CsCaI$_3$ (Cmcm) | r2SCAN+rVV10 | mean mass of the heavier carrier 1.49 mₑ | ratio of the heavier carrier's mean mass to the lighter one's 2.31
RbCl$_3$ (R$\bar{3}$m) | r2SCAN+rVV10 | mean mass of the heavier carrier 4.26 mₑ | ratio of the heavier carrier's mean mass to the lighter one's 3.07
MgZn$_2$N$_2$ (P$\bar{3}$m1) | r²SCAN | mean mass of the heavier carrier 1.10 mₑ
Cd$_4$AsSe$_2$Cl (Pmn2$_1$) | r²SCAN | mean mass of the heavier carrier 1.52 mₑ
Na$_3$SbS$_3$ (R3m) | r²SCAN | mean mass of the heavier carrier 3.23 mₑ | ratio of the heavier carrier's mean mass to the lighter one's 4.81
Tl$_3$NbS$_4$ (I$\bar{4}$3m) | r2SCAN+rVV10 | mean mass of the heavier carrier 1.71 mₑ
NaZnP (Pnma) | r²SCAN | mean mass of the heavier carrier 0.77 mₑ